Calculated properties

We ran r2SCAN+rVV10 on CsGaI₄ (cesium tetraiodogallate) in #82 and found that its hole mass (in the ab plane) is 2.6 m_e and its hole mass (along c) is 3.2 m_e.

We ran r2SCAN+rVV10 with HSE06 band edges on the trigonal ZrS₂ (0001)/hexagonal CaTa₄O₁₁ (112̄0) heterojunction and found that its valence offset (film less substrate) is 1.70 eV and its conduction offset (film less substrate) is -1.58 eV.

We ran r²SCAN on CuCo₂FeN in #123 and found that its absorption of a small sphere in water (400 to 700 nm) is 15 μm²/μm³ and its absorption of a small sphere in water (700 to 1350 nm) is 6.5 μm²/μm³.

When RbTl3Cl4 in Cmmm is calculated with r2SCAN+rVV10, the energy above hull is 31 meV/atom, the cohesive energy is 3.09 eV/atom, the density is 5.31 g/cm³ and the formation energy with spin-orbit coupling is -1.383 eV/atom.

When ZnGeO3 in Amm2 (+3% uniaxial strain along [010]) is calculated with GGA-PBEsol, the energy relative to the unstrained cell is 7.566 meV/atom and the uniaxial stress, positive in tension is 5.942 GPa.

When InSc₂C in #166 is calculated with r²SCAN, the mean Bader charge (Sc) is 1.64 e, the mean Bader charge (In) is -1.04 e and the mean Bader charge (C) is -2.24 e.

We ran AMSET without the carriers' screening of phonons (r2SCAN's bands fitted to HSE06's, with spin-orbit coupling) on Ga2TeSe2 in I41md and found that its mobility of electrons at 600 K by AMSET is 34 cm²/(V s), its peak power factor with electrons at 600 K by AMSET is 18.1 μW/(cm K²), its Seebeck coefficient with 10¹⁹ electrons per cm³ at 600 K by AMSET is -394 μV/K, its peak figure of merit with electrons at 600 K for an assumed lattice is 0.73, its mobility of electrons at 600 K by AMSET along the second-best axis is 33 cm²/(V s) and its rate at which polar phonons scatter electrons in the pure crystal at 600 K is 112.2 per ps.

When CuCoSr₂P₂ in #187 is calculated with HSE, the calculated least direct gap is 0.11 eV.

When Zr4Pt2O in Fd-3m is calculated with r²SCAN, the reflectance (450 nm) is 46 %, the reflectance (550 nm) is 44 %, the reflectance (633 nm) is 50 % and the reflectance (650 nm) is 49 %.

When Cu₂AgMg in #119 is calculated with GGA-PBEsol (remark: without LO-TO splitting), the top optical phonon is 287 cm-1.

When Au₃RhNb₁₀Ta₂ in #47 is calculated with r²SCAN, the field gradient Vzz (Ta) is -7.46 ×10²¹ V/m², the field gradient's asymmetry (Ta) is 0.91, the quadrupole coupling size (Ta) is 572 MHz, the highest NQR line (Ta) is 112 MHz, the field gradient Vzz (Rh) is 1.44 ×10²¹ V/m² and the field gradient's asymmetry (Rh) is 0.85.

We ran r²SCAN on Cu₂CeNa₂S₄ in #12 and found that its energy above hull is 1 meV/atom, its cohesive energy is 4.15 eV/atom and its density is 4.03 g/cm³.

When half-Heusler yttrium platinum antimonide is calculated with r²SCAN, the mean phonon frequency (Y) is 167 cm-1, the mean phonon frequency (Pt) is 90 cm-1 and the mean phonon frequency (Sb) is 131 cm-1.

When Chevrel Mo₆LiS₈ is calculated with r²SCAN (remark: metallic, and in good metals electrons carry most of the heat), the bulk over shear modulus is 2.37, the longitudinal sound speed is 4.68 km/s, the transverse sound speed is 2.43 km/s, the mean sound speed is 2.72 km/s, the Debye temperature is 308 K and the minimum lattice thermal conductivity is 0.77 W/(m K).

We ran r2SCAN + spin-orbit coupling on CuAu-ordered In₀.₅Al₀.₅As in #115 and found that its undoped Seebeck coefficient with scattering by density of states (600 K) is -974 μV/K and its undoped Seebeck coefficient with scattering by density of states (900 K) is -652 μV/K.

We ran GAM on substitutional Ca on the Zr site in c-zirconium(IV) nitride (sublattice concentration 1/12) (remark: doubtful) and found that its substitution energy is 3.41 eV.

We ran r²SCAN on Pt₂Mo(100) in #71 (film thickness 5.5 Å) and found that its density of states within about 0.2 eV of the Fermi level is 0.458 states/eV per atom.

We ran SevenNet-l3i5 (machine-learned potential) on Hg₂SnPb₂Se₅ in #160 and found that its lowest optical phonon at the zone centre (negative if imaginary) is -54.07 cm⁻¹.

When V₂CoBaAgNaO₈ in #156 is calculated with PET-OMat-S (machine-learned potential), the lowest optical phonon at the zone centre (negative if imaginary) is -109.4 cm⁻¹.

When AlBi₃Se₆ in #160 is calculated with PET-OMAD-S+D3(BJ) (machine-learned potential), the volume is 24.6 Å³/atom.

We ran r2SCAN+U on VMg₂F₆ in #136 (at T = 600 K) and found that its cubic forces at classical thermal displacements percent of harmonic is 27, its four phonon percent of heat carrying phonons scattering is 16 and its tunnelling percent of conductivity is 14.

When Pd₇Y₃Ge₄ in #12 is calculated with r²SCAN, the permittivity at 633 nm (ε1) is -0.57 and the permittivity at 633 nm (ε2) is 16.

We ran r²SCAN on CoPt3 in Pm-3m (at 600 K) and found that its frequency below which heat is carried (50%) is 63 cm-1 and its frequency below which heat is carried (90%) is 140 cm-1.

We ran revPBE on NaCaB₅O₆(OH)₆·5H₂O in #2 and found that its isotropic shear modulus is 12.6 GPa, its isotropic Young's modulus is 30.9 GPa, its isotropic Poisson's ratio is 0.227, its elastic constant C11 is 44.9 GPa, its elastic constant C12 is 5.8 GPa and its elastic constant C13 is 3.4 GPa.